First-principles data

compound & space group & case & functional & remark & result & measured \\
\hline
amorphous germanium-antimony-tellurium-selenium (9 at.% Ge, 17 at.% Sb, 10 at.% Te and 64 at.% Se) & - & - & r2SCAN+rVV10 & a learned potential made the glass & c_v (harmonic, 100 K) 0.204 J g⁻¹ K⁻¹; c_v (harmonic, 150 K) 0.237 J g⁻¹ K⁻¹; c_v (harmonic, 200 K) 0.252 J g⁻¹ K⁻¹; c_v (harmonic, 250 K) 0.260 J g⁻¹ K⁻¹; c_v (harmonic, 300 K) 0.264 J g⁻¹ K⁻¹; c_v (harmonic, 400 K) 0.269 J g⁻¹ K⁻¹ & - \\
orthorhombic calcium zirconium sulfide & #62 & calculated at 300 K & r2SCAN & - & κ_L ∥ a (within one 100 nm grain) 1.9 W m-1 K-1; b-axis lattice thermal conductivity of a single 100 nm grain 3.0 W m-1 K-1; κ_L along c in a single 100 nm grain 1.2 W m-1 K-1 & - \\
Ca3Ga5 & Cmcm & - & HSE06 + spin-orbit coupling & - & intrinsic Seebeck coefficient along the c axis at 600 K 26 μV K⁻¹; intrinsic Seebeck coefficient along the c axis at 900 K 36 μV K⁻¹ & - \\
monoclinic As2BiSe3Y6 & #12 & - & r2SCAN+rVV10 & - & ΔE_f -1.8 eV atom⁻¹ & - \\
cubic Co2CuNb & #225 & biaxial ε_∥ = -0.75%, (001) plane & HSE06 & - & lowest q = 0 optical phonon frequency ν_opt (minus sign if imaginary) 208.3 cm^-1 & - \\
monoclinic AuGeKS3 & #14 & - & r2SCAN+rVV10 & - & conduction-band effective mass along the bc-plane normal 1.5 m_e; electron effective mass along [010] 1.8 m_e; electron effective mass along c 2.6 m_e & - \\
orthorhombic LiN3Ti2 & #71 & - & r2SCAN & - & volumetric mass density 4.31 g/cm^3; energy relative to the most stable decomposition products -18 meV atom⁻¹; E_coh 5.83 eV atom⁻¹ & - \\
cubic Ir7Ta & #225 & - & SevenNet-0 (machine-learned potential) & - & bulk modulus B 324 GPa & - \\
Tl3FeCl5 & I422 & - & r2SCAN+U+rVV10 & - & ΔE_hull 27 meV atom⁻¹; volumetric mass density 5.69 g/cm^3; ΔE_f with SOC -1.110 eV atom⁻¹ & - \\
cubic AsF6Fr2Na & #225 & - & r2SCAN shifted to the HSE06 gap & - & refractive index extrapolated to infinite wavelength 1.66; clamped-ion dielectric permittivity ε(∞) 2.75; real part of the complex refractive index at 589 nm 1.68; Abbe number 44; optical absorption edge at 1 μm⁻¹ (direct transitions only) 6.05 eV; calculated blueshift of the absorption onset from the bandgap 0.09 eV & - \\
YMoC2 & P63/mmc & on the lattice of ScMoC2 & r2SCAN+SOC & - & calculated band-gap energy 0.0 eV & - \\
rhombohedral I6In2NpRb & #146 & - & HSE06 & - & calculated smallest direct gap 2.90 eV & - \\
monoclinic Ca2Cs3O6Pu & #12 & - & r2SCAN+U & - & maximum local spin magnetic moment μ_spin within a sphere 2.84 μB & - \\
tetragonal MgNb2Ni3 & #123 & biaxial ε_∥ = +1.6%, (001) plane & HSE06 & - & calculated band-gap energy 0.0 eV & - \\
orthorhombic FeIrZn & #44 & - & r2SCAN & - & lightness (L*) 79; CIE a* 2; CIELAB b* (+ yellow, − blue) 0.00; CIE 1976 a,b chroma 2 & - \\
Mg5Ni3O8 & R-3m & - & HSE06 & - & calculated smallest direct gap 5.35 eV & - \\
Pt2RhIn & I4/mmm & - & r2SCAN & - & ρλ product along the least favorable axis 13.6 ×10⁻¹⁶ Ω m²; spin polarisation of the current 42 % & - \\
monoclinic Nb2O8ZnZr & #3 & F_O defect, lattice site 2e (0.28, 0.8, 0.81), growth environment where the defect forms most readily & r2SCAN with HSE06 band edges & - & midgap formation energy -1.08 eV & - \\
orthorhombic Lu7Pd2Te2 & #44 & - & r2SCAN & metallic, and in good metals electrons carry most of the heat & B/G 2.09; longitudinal sound velocity v_L 3.39 km s⁻¹; transverse sound velocity 1.83 km s⁻¹; Debye velocity 2.04 km s⁻¹; T_Debye 207 K; minimum phonon thermal conductivity 0.45 W m-1 K-1 & - \\
monoclinic Ga13Zn3 & #8 & - & r2SCAN & - & nearest-neighbour Ga–Ga distance 2.67 angstrom; nearest-neighbour Zn–Zn distance 2.69 angstrom; nearest-neighbour bond length d(Zn–Ga) 2.70 angstrom & - \\
orthorhombic AlBiS5Sr2 & #36 & calculated at 600 K & r2SCAN & - & phonon frequency below which 50% of the heat is carried 39 cm^-1; phonon frequency below which 90% of the heat is carried 234 cm^-1 & - \\
2-manganese tetraphosphide & #2 & - & r2SCAN & - & modulus of elasticity in shear 128 GPa; modulus of elasticity 295 GPa; ν 0.16; volumetric mass density 4.09 g/cm^3; modulus of hydrostatic compression 142 GPa; universal anisotropy factor A_U 0.34 & density 4.065 g/cm³ (triclinic 2-layer (2L), 298 K, X-ray density) \\
Na3PtO4 & P2/c & - & HSE06 & - & calculated smallest direct gap 1.10 eV & - \\
hexagonal silver cobalt oxide & #194 & F_O defect, atomic position 4e: 0, 0, 0.09 & HSE06 & further charges may be stable & (+/0) thermodynamic transition level above the valence band edge 2.05 eV; (+/0) thermodynamic transition level below the conduction band edge 0.71 eV & - \\